* Co2CuIn2 [No. 139]: PBEsol+DMFT electronic specific heat coefficient C_el/T 89.10 mJ/(mol K²)
* Ca2Rh3As [No. 166], (0001)-plane biaxial strain: +1%, cell clamped out of plane: PBEsol+DMFT electronic specific heat coefficient C_el/T 8.718 mJ/(mol K²)
* YBiS3 [No. 11]: r²SCAN+rVV10 lattice vibrational entropy at 50 K 22.5 J/(mol K), lattice vibrational entropy at 100 K 60.0 J/(mol K), lattice vibrational entropy at 200 K 124.5 J/(mol K), lattice vibrational entropy at 298 K 169.5 J/(mol K), lattice vibrational entropy at 600 K 253.5 J/(mol K), lattice vibrational entropy at 1000 K 316.5 J/(mol K)
* LaVO3 [P21/c]: r²SCAN+U bulk modulus K_0 in the static approximation 177 GPa, bulk modulus at 0 K 172 GPa, bulk modulus at 300 K 166 GPa, isobaric heat capacity at 300 K 102.5 J/(mol K), heat capacity per unit mass at 300 K 0.430 kJ/(kg K)
* Sr2Pt4AlGe3 [P-4m2]: DFT (r2SCAN) energy above the convex hull 42 meV per atom, cohesive energy per atom 5.06 eV/atom, density of states at the Fermi energy 0.49 per eV per atom, unenhanced Sommerfeld coefficient γ 11.5 mJ/(mol K²), mass per unit volume 10.18 g/cm^3, formation energy E_f calculated with spin–orbit coupling (SOC) -0.887 eV/atom
* CoSn4 [P4/nbm]: PBEsol+DMFT electronic specific heat coefficient C_el/T 5.970 mJ/(mol K²)
* Ti6Al2N [No. 139]: PBEsol+DMFT at 600 K with a fixed double counting magnetic-ion PDOS normalized to the total DOS at the poorer DMFT gap edge (0 when the gap is absent or determined by a wide band) 0.00 %, electronic heat capacity coefficient by DMFT 32.85 mJ/(mol K²)
* CsCoF3 [No. 12]: r²SCAN+U C_v(50 K) 33.0 J/(mol K), C_v(100 K) 67.5 J/(mol K), C_v(200 K) 101.0 J/(mol K), C_v(298 K) 112.5 J/(mol K), C_v(600 K) 121.5 J/(mol K), C_v(1000 K) 123.5 J/(mol K)
* V3W6Mo [No. 2]: DFT (r2SCAN) energy above the convex hull 23 meV per atom, cohesive energy per atom 6.82 eV/atom, density of states at the Fermi energy 0.45 per eV per atom, unenhanced Sommerfeld coefficient γ 10.7 mJ/(mol K²), mass per unit volume 14.87 g/cm^3, formation energy E_f calculated with spin–orbit coupling (SOC) -0.068 eV/atom
* CuCo3O4 [No. 131]: PET-OMat, harmonic, on a structure that the potential relaxed and DFT didn't ω_upper/ω_lower of the lowest phonon gap (MLIP, 1 if none) 1, E_ZP (ML potential) 54.2 meV per atom, harmonic lattice entropy at 298 K from ML force field phonons 188.0 J/(mol K)
* C14 YMg2 [P63/mmc]: DFT (r2SCAN) lattice vibrational entropy at 50 K 10.5 J/(mol K), lattice vibrational entropy at 100 K 35.1 J/(mol K), lattice vibrational entropy at 200 K 75.9 J/(mol K), lattice vibrational entropy at 298 K 103.2 J/(mol K), lattice vibrational entropy at 600 K 153.9 J/(mol K), lattice vibrational entropy at 1000 K 192.0 J/(mol K)
* Fe2Rh3Si [No. 164]: r²SCAN, harmonic, at constant volume C_V(298 K) from r2SCAN harmonic phonons 138.0 J/(mol K)